Calculated properties

[r²SCAN] CoRh₃Zn₂ (P4/mmm): CIELAB lightness L* = 82, a* = -1, colour coordinate b* = 1, CIELAB chroma C* = 2
[GFN1-xTB (tight binding)] B₃GaN₄ (P3m1): electron effective mass m* = 1.73 m₀